PET-MAD, harmonic, at constant volume, on a structure that the potential relaxed and DFT didn't run on Ga2 Ir1 O5 (C2/m, No. 12) finished: harmonic phonon heat capacity at 298 K calculated with a machine-learned potential = 144.8 J/(mol K)
PET-OMat, harmonic, at constant volume, on a structure that the potential relaxed and DFT didn't run on O5 Sr3 V1 (P4/ncc, No. 130) finished: harmonic phonon heat capacity at 298 K calculated with a machine-learned potential = 189.9 J/(mol K)
a learned potential, harmonic, at constant volume, without any electrons' part, on a structure that the potential relaxed and DFT didn't run on Ba1 Li2 Te2 (P-3m1, No. 164) finished: harmonic phonon heat capacity at 298 K calculated with a machine-learned potential = 117.0 J/(mol K)
a learned potential, harmonic, at constant volume, without any electrons' part, on a structure that the potential relaxed and DFT didn't run on pyrite-type ZnF₂ finished: harmonic phonon heat capacity at 298 K calculated with a machine-learned potential = 63.9 J/(mol K); vs expt.: ZnF2 (α): heat capacity 65.6 J/(mol K) (298.15 K)